Simulation summary

When NaCl(100) deposited on orthorhombic perovskite BaTiO₃(100) is calculated with r2SCAN+rVV10 with HSE06 band edges, the valence offset (film less substrate) is -0.122 eV and the conduction offset (film less substrate) is 3.05 eV.

When F-43m ScNiBi(110) on Pnnm In4Te3(010) is calculated with r2SCAN+rVV10 with HSE06 band edges, the valence offset (film less substrate) is 0.19 eV and the conduction offset (film less substrate) is -0.08 eV.

We ran r2SCAN+rVV10 with HSE06 band edges on Sc₂Se₃(001) deposited on BaS(100) and found that its valence offset (film less substrate) is 0.57 eV and its conduction offset (film less substrate) is -1.24 eV.

When RbHgF₃(110) deposited on AgInTe₂(110) is calculated with r2SCAN+rVV10 with HSE06 band edges, the valence offset (film less substrate) is -1.92 eV and the conduction offset (film less substrate) is -0.50 eV.

We ran r2SCAN+rVV10 with HSE06 band edges on La₂Sn₂O₇(100) deposited on TlAlF₄(001) and found that its valence offset (film less substrate) is 1.10 eV and its conduction offset (film less substrate) is 0.27 eV.

We ran r2SCAN+rVV10 with HSE06 band edges on NaCl(110) deposited on Cu₂SiSe₃(010) and found that its valence offset (film less substrate) is -4.10 eV and its conduction offset (film less substrate) is 1.17 eV.

When MgO(100) deposited on CuGaO₂(01-12) is calculated with r2SCAN+rVV10 with HSE06 band edges, the valence offset (film less substrate) is -2.13 eV and the conduction offset (film less substrate) is 2.12 eV.

We ran r2SCAN+rVV10 with HSE06 band edges on R-3m YOF(0001) on F-43m BN(110) and found that its valence offset (film less substrate) is 0.19 eV and its conduction offset (film less substrate) is 1.05 eV.